{"formula": "triclinic KTiO2(OH)·H2O", "sg": "P1, triclinic", "xc": "HSE", "net magnetic moment μ [μ_B/atom]": 0.0}